Simulation summary

LaFBrI (R3m); HSE06+D3; volume of the unit cell (hexagonal axes, Z = 3) 357.3 Å³; volume per atom 29.78 Å³